{"compound": "ordered GeSe0.75S0.25", "space_group": "No. 31", "method": "r2SCAN", "cell volume V (16 atoms) [Å³]": 369.3}
{"compound": "NbAs", "space_group": "No. 225", "method": "PBEsol", "cell volume V (8 atoms) [Å³]": 141.5}
{"compound": "cubic Mg2Ge", "method": "SevenNet-0 (machine-learned potential)", "cell volume V [Å³]": 264.3, "number of atoms in the cell": 12}
{"compound": "Cd3ZnZr8O2", "space_group": "No. 1", "method": "HSE06", "cell volume V [Å³]": 265.5, "number of formula units Z": 1, "volume per atom [Å³]": 18.96}
{"compound": "shcherbinaite (V2O5)", "method": "MACE-MPA-0 (machine-learned potential)", "remark": "doubtful: it relaxed to a cell whose proportions differ from the given one's by over 8%", "cell volume V (14 atoms) [Å³]": 200.7}
{"compound": "calcite-type NaNO3", "method": "r2SCAN", "cell volume V (hexagonal axes) [Å³]": 365.4, "number of atoms in the cell": 30, "volume per atom [Å³]": 12.18}
{"compound": "SnGeTeS3", "space_group": "P1", "method": "PBEsol+D3", "remark": "doubtful: it relaxed to a cell whose proportions differ from the given one's by over 8%", "cell volume V (6 atoms) [Å³]": 158.7}
{"compound": "CdBa3F8", "space_group": "No. 221", "method": "PBE+D3(BJ)", "cell volume V (Z = 1) [Å³]": 220.2}
{"compound": "Ni5Si", "space_group": "No. 12", "method": "SevenNet-l3i5 (machine-learned potential)", "cell volume V [Å³]": 128.9, "number of formula units Z": 2, "volume per atom [Å³]": 10.75}
{"compound": "InMg4LiS6", "space_group": "No. 12", "method": "HSE06", "cell volume V [Å³]": 429.6, "number of atoms in the cell": 24}
{"compound": "Pb2SbCl", "space_group": "No. 156", "method": "PET-MAD-S 1.6 (machine-learned potential)", "cell volume V (4 atoms) [Å³]": 147.9, "volume per atom [Å³]": 36.97}
{"compound": "Sn4Mn6ScGe2", "space_group": "No. 38", "method": "r2SCAN", "cell volume V (26 atoms) [Å³]": 459.4}
{"compound": "rock-salt BaTe", "space_group": "No. 225", "method": "PW91", "cell volume V (Z = 4) [Å³]": 352.3, "volume per atom [Å³]": 44.03}
{"compound": "AlAgNiTi", "space_group": "No. 216", "method": "PBEsol", "cell volume V [Å³]": 225.6, "number of atoms in the cell": 16, "volume per atom [Å³]": 14.10}
{"compound": "IrZr", "space_group": "No. 63", "method": "PBEsol", "cell volume V (Z = 8) [Å³]": 276.3, "volume per atom [Å³]": 17.27}
{"compound": "Mn7Pd", "space_group": "No. 225", "method": "HSE06", "remark": "doubtful", "cell volume V [Å³]": 548.0, "number of formula units Z": 4}